Calculated properties

formula & space group & system & functional & result \\
\hline
C8H16Cl2O4Pu & P-1 & - & r2SCAN+rVV10 & sizes of spin moments (with spin-orbit coupling, Pu) 1.49 μB; net spin moment (with spin-orbit coupling) 1.86 μB per formula unit \\
SrCa5Br12 & C2/m & - & r2SCAN+rVV10 & mean electron effective mass 0.97 m_e \\
SrSi6N8 & Imm2 & 600 K & r2SCAN meta-GGA & lattice thermal conductivity within one 100 nm grain (a) 5.6 W/(m K); lattice thermal conductivity within one 100 nm grain (b) 4.6 W/(m K); lattice thermal conductivity within one 100 nm grain (c) 7.6 W/(m K) \\
ScPt4Zn3 & I4/mmm & - & r2SCAN meta-GGA & electrons per atom (filled shells, Sc 3d) 1.9; band centre from the Fermi level (filled shells, Sc 3d) -3.16 eV; electrons per atom (filled shells, Pt 5d) 9.2; band centre from the Fermi level (filled shells, Pt 5d) -3.51 eV; electrons per atom (filled shells, Zn 3d) 10; band centre from the Fermi level (filled shells, Zn 3d) -7.43 eV \\
Fe3PdN & Pm-3m & - & r2SCAN+SOC & orbital moments (spins along a, Fe) 0.052 μB; orbital moments (spins along a, Pd) 0.043 μB; orbital moments (spins along a, N) 0.002 μB \\
Na3PaSn2S6 & C2/m & - & r2SCAN meta-GGA & vibrational free energy (50 K) 27 meV/atom; vibrational free energy (100 K) 22 meV/atom; vibrational free energy (298 K) -33 meV/atom; vibrational free energy (600 K) -178 meV/atom; vibrational free energy (1000 K) -429 meV/atom \\
CaMg3GeN4 & Cm & - & r2SCAN meta-GGA & electron density of states mass 0.27 m_e; effective density of conduction states at 300 K 3.5e+18 per cm³; distance to the next conduction band 2.38 eV; hole mass 1.2 m_e; hole density of states mass 3.5 m_e; effective density of valence states at 300 K 1.7e+20 per cm³ \\
Mg2SnGeP4 & I-4 & substitutional vanadium on the Sn site, under the most favorable growth conditions for the defect & r2SCAN with HSE06 band edges & formation energy with Fermi level in mid gap 1.69 eV \\
CuPO3 & R-3 & - & r2SCAN shifted to the HSE06 gap & refractive index at long wavelengths 1.65; electronic permittivity 2.72; refractive index at 589 nm 1.68; birefringence at long wavelengths 0.041; birefringence at 589 nm 0.044; Abbe number 27 \\
TaRu3Ni3Al5 & P4mm & substitutional Ag on the Ru site (Ag_Ru) (next to 8 Al, 1 Ni and 5 Ru), 1 out of 12 & DFT (PBEsol) & density of states within about 0.4 eV of the Fermi level 0.517 states/eV per atom \\
orthorhombic YF3 & - & neutral Y vacancy (V_Y), Y-rich growth conditions & r2SCAN meta-GGA & unrelaxed formation energy 22.04 eV; change of net moment 3 μB \\
RbY3F10 & Fm-3m & at 300 K & r2SCAN meta-GGA & median free path (heat carriers) 44 nm; median speed (heat carriers) 2.7 km/s; median lifetime (heat carriers) 11 ps \\
SnGeO3 & C2/c & - & r2SCAN meta-GGA & rms displacement at 298 K (O, a) 0.117 Å; rms displacement at 298 K (O, b) 0.120 Å; rms displacement at 298 K (O, c) 0.103 Å \\
Al4CO4 & Cmc21 & - & r2SCAN meta-GGA & band gap's slope at 300 K (by thermal expansion) 0.00 meV/K; band gap's zero point shift (by thermal expansion) -27 meV; band gap's shift at 300 K (by thermal expansion) -24 meV \\
In5PAs4 & I-4 & - & PET-OMAD-S (machine-learned potential) & formation energy -0.20 eV/atom \\
Rb2CoF4 & I4/mmm & (001) surface, RbF termination above CoF2 & r2SCAN+U & tensile surface stress averaged over directions 0.3 N/m \\